Computed values

AM05 predicts that infinite-layer CaFeO₂ (P4/mmm) (remark: other calculations of this phase find no net moment) has a magnetic moment of 4.0 μB per formula unit.

r²SCAN+rVV10 gives L12 CrPd₃ (Pm3̄m) a magnetic moment of 0.00 μB per formula unit.

r²SCAN+rVV10 gives Co₃MnSe₄ (P3̄m1) a magnetic moment of 0.00 μB per formula unit.

r2SCAN meta-GGA predicts that MnCo (Imma) has a magnetic moment of 5.3 μB per formula unit.

r2SCAN meta-GGA gives LiVS2 (P-3m1) (remark: the magnetic order is undecided) a magnetic moment of 0.00 μB per formula unit.

r²SCAN+rVV10 predicts that Ti₂ReHg (P4/mmm) has a magnetic moment of 0.00 μB per formula unit.

r²SCAN+rVV10 gives Hf₃Te₅ (P3̄) a magnetic moment of 0.00 μB per formula unit.

PBEsol+SOC gives PrCoGe (P4/nmm) (remark: doubtful: the cells may be in different spin or electronic states, so their differences needn't come from the stated change; other calculations of this phase find no net moment) a magnetic moment of 2.30 μB per formula unit.

r2SCAN meta-GGA predicts that SrPtGe₃ (I4mm) has a magnetic moment of 0.00 μB per formula unit.

r2SCAN meta-GGA predicts that Li₂Sr₂Hg (I4/mmm) has a magnetic moment of 0.00 μB per formula unit.

HISS predicts that Fe₅Co₃ (I4/mmm) has a magnetic moment of 19.48 μB per formula unit.

r²SCAN+rVV10 predicts that BaTb₂O₄ (Pnma) (remark: 4f moments left out) has a magnetic moment of 0.00 μB per formula unit.

r2SCAN meta-GGA predicts that Ru₃OsSi₄ (R3̄m) has a magnetic moment of 0.00 μB per formula unit.

rVV10 gives CrOCl (Pmmn) (remark: in its own antiferromagnetic order) a magnetic moment of 0.00 μB per formula unit.

r2SCAN meta-GGA predicts that KNaTlPO₄ (P2₁/m) has a magnetic moment of 0.00 μB per formula unit.

r2SCAN meta-GGA gives K₂Zn₂Te₃ (Amm2) a magnetic moment of 0.00 μB per formula unit.

r²SCAN+U gives Na₃MoF₆ (P2₁/c) (remark: the magnetic order is undecided) a magnetic moment of 3.0 μB per formula unit.

r²SCAN+rVV10 gives RbAgMn3Se4 (Cmm2) a magnetic moment of 0.00 μB per formula unit.

rev-vdW-DF2 predicts that SnO (Cmce) has a magnetic moment of 0.00 μB per formula unit.

rev-vdW-DF2 gives Ag₈BrCl (Amm2) a magnetic moment of 0.00 μB per formula unit.

r²SCAN+rVV10 gives TaBSe (Cmcm) a magnetic moment of 0.00 μB per formula unit.

r²SCAN+D4 predicts that HgSi₂Cl₆ (R3̄) has a magnetic moment of 0.00 μB per formula unit.

r²SCAN+U+rVV10 predicts that NiTcAsO₇ (P3̄) has a magnetic moment of 0.00 μB per formula unit.

r2SCAN meta-GGA predicts that Tl2BiW3O12 (R-3m) has a magnetic moment of 0.80 μB per formula unit.

r2SCAN meta-GGA gives MnFe₄Pt₃Pd₄ (Pmmm) (remark: not the ground state) a magnetic moment of 19.75 μB per formula unit.

r2SCAN meta-GGA predicts that inverse perovskite LiSrH3 (Pm-3m) has a magnetic moment of 0.00 μB per formula unit.

LDA+U gives Li₃Co₂CuO₆ (C2/m) (remark: doubtful; another spin order may be lower) a magnetic moment of 6.0 μB per formula unit.

rev-vdW-DF2 predicts that RbMoIn₂F₆ (Fm3̄m) (remark: another spin order may be lower) has a magnetic moment of 3.0 μB per formula unit.

r2SCAN meta-GGA gives Mo₂ReAlSi₅ (I4mm) a magnetic moment of 0.00 μB per formula unit.

r2SCAN meta-GGA predicts that TlAlSiO₄ (R3c) has a magnetic moment of 0.00 μB per formula unit.

r2SCAN meta-GGA predicts that V2Ru4CuGe (P4/mmm) has a magnetic moment of 0.00 μB per formula unit.

PBE+U predicts that Gd₂FeNi₃ (P6₃/mmc) (remark: another spin order may be lower) has a magnetic moment of 11.69 μB per formula unit.